Fe2Rh5Ge (space group Pbam) by r2SCAN meta-GGA => mass density 10.66 g cm⁻³, energy above the convex hull of competing phases -2 meV atom⁻¹, cohesive energy 5.35 eV/atom, DOS(EF) 0.41 per eV per atom
rhombohedral Li2NaRh3Se6 (space group R-3) by HSE06 hybrid DFT => mass density 6.017 g cm⁻³, average nearest-neighbor distance 2.576 angstrom, unit-cell edge length a 6.477 angstrom, lattice parameter c 18.67 angstrom, average of the 6 shortest interatomic distances from the Se site 2.672 angstrom
amorphous SiBAlON (15.7 at.% Si, 15.3 at.% B, 8.2 at.% Al, 49.3 at.% O and 11.6 at.% N) by r2SCAN+rVV10 (remark: a learned potential made the glass) => ρ 2.311 g cm⁻³, Young's modulus of elasticity 75.917 GPa, average number of nearest neighbors per cation 3.600, avg. bond length 1.601 angstrom, ΔE_form -2.434 eV/atom
tetragonal Pt5RhRu4 (space group P4/mmm) by r2SCAN meta-GGA => mass density 17.12 g cm⁻³, average nearest-neighbor distance 2.713 angstrom, unit-cell edge length a 2.721 angstrom, lattice parameter c 19.41 angstrom, average of the 12 shortest interatomic distances from the Ru site 2.725 angstrom
orthorhombic lanthanum aluminium oxide (LaAlO3) (space group Imma) by r2SCAN meta-GGA => mass density 6.51 g cm⁻³; vs experimental value: LaAlO3 (pseudocubic perovskite, R-3c): density 6.51 g/cm³ (single crystal, 298 K)
Mn2GeO4 (space group Pbam) by r2SCAN+U => mass density 5.66 g cm⁻³, energy above the convex hull of competing phases 17 meV atom⁻¹; vs experimental value: density 5.68 g/cm³ (δ, Sr2PbO4 type, X-ray density)
amorphous Se-Si (21 at.% Si, balance Se) by r2SCAN+rVV10 (remark: a learned potential made the glass) => ρ 3.67 g cm⁻³
cubic AgCu4Dy (space group F-43m) by DFT (PBEsol) => mass density 10.03 g cm⁻³, average nearest-neighbor distance 2.617 angstrom, unit-cell edge length a 7.030 angstrom, average of the 16 shortest interatomic distances from the Dy site 2.948 angstrom; vs experimental value: a = 7.112 Å (AuBe5 type, powder, X-ray diffraction)
Ruddlesden–Popper Sr3V2O7 (space group I4/mmm) by r2SCAN+U => mass density 5.24 g cm⁻³, energy above the convex hull of competing phases 7 meV atom⁻¹
tetragonal CrMnPd6 (space group P4/mmm) by DFT (PBEsol) => mass density 10.94 g cm⁻³, average nearest-neighbor distance 2.701 angstrom, unit-cell edge length a 3.844 angstrom, lattice parameter c 7.660 angstrom, average of the 12 shortest interatomic distances from the Pd site 2.715 angstrom
trigonal BaSe3Sm2 (space group P-3m1) by DFT (PBEsol) => mass density 6.453 g cm⁻³, average nearest-neighbor distance 3.035 angstrom, unit-cell edge length a 4.316 angstrom, lattice parameter c 10.77 angstrom, average of the 6 shortest interatomic distances from the Sm site 3.004 angstrom
hexagonal AsCePd (space group P63/mmc) by r2SCAN meta-GGA => mass density 8.17 g cm⁻³
TaZr3Mo3Al (space group R3) by r2SCAN meta-GGA => mass density 8.724 g cm⁻³, average nearest-neighbor distance 2.678 angstrom, unit-cell edge length a 7.459 angstrom, lattice parameter c 9.120 angstrom, average of the 14 shortest interatomic distances from the Zr site 3.070 angstrom
monoclinic GeNaSe5Sr5 (space group C2), without spin polarization by r2SCAN meta-GGA => mass density 4.24 g cm⁻³, cohesive energy 4.18 eV/atom
amorphous tantalum zirconium titanium oxide (Zr/(Ta+Zr+Ti) = 0.2, Ti/(Ta+Zr+Ti) = 0.16) by r2SCAN+rVV10 (remark: a learned potential made the glass) => ρ 6.84 g cm⁻³